DFT results

crystal & symmetry & method & remark & result \\
\hline
monoclinic Sc₄Ni₂GaGe₄ & C2/m & GGA-PBEsol & - & unit cell volume (22 atoms) 359.6 Å³; volume per atom 16.35 Å³ \\
hcp Ta & P63/mmc & spline MEAM (force field) & - & unit cell volume 38.87 Å³; number of atoms in the cell 2 \\
rhombohedral SnB₂O₄ & R-3 & r²SCAN & - & cell volume (hexagonal axes, 63 atoms) 890.2 Å³ \\
orthorhombic Cd₂Mg₂S₃Se & Pmm2 & r²SCAN & - & volume of the conventional unit cell 198.6 Å³; number of formula units Z 1; volume per atom 24.82 Å³ \\
tetragonal calcium niobium oxynitride & P4bm & r²SCAN+rVV10 & - & conventional cell volume (10 atoms) 123.5 Å³ \\
monoclinic TaNbAsP & Cm & r²SCAN & - & unit cell volume (16 atoms) 266.4 Å³ \\
monoclinic NiSe₂I & C2/m & r²SCAN+rVV10 & - & cell volume V (16 atoms) 421.3 Å³ \\
monoclinic HfZr₇C₃N₅ & Cm & GGA-PBE & - & volume of the unit cell (Z = 2) 399.4 Å³ \\
OsAsTe & P21/c & r²SCAN & - & conventional cell volume (12 atoms) 241.2 Å³ \\
InGaB2P4 & P1 & r²SCAN & - & volume of the conventional unit cell (24 atoms) 401.8 Å³ \\
orthorhombic Fe₃PdPtNi₇ & Pmmm & HSE & - & cell volume (12 atoms) 145.3 Å³; volume per atom 12.11 Å³ \\
LiCdAlF6 & P312 & r²SCAN+rVV10 & - & unit-cell volume (9 atoms) 111.6 Å³; volume per atom 12.40 Å³ \\
monoclinic Sr₂MnWO₆ & P2₁/c & LC-ωPBE & not the ground state & cell volume V 257.1 Å³; number of formula units Z 2 \\
hexagonal-diamond germanium & - & r²SCAN-L & - & unit cell volume 93.01 Å³; number of atoms in the cell 4; volume per atom 23.25 Å³ \\
monoclinic C₁₀H₁₆O₅ & P2₁ & r²SCAN+rVV10 & - & unit-cell volume 490.4 Å³; number of atoms in the cell 62 \\
hcp metallic silver & - & PET-OMAD-S (machine-learned potential) & - & unit cell volume (2 atoms) 33.28 Å³ \\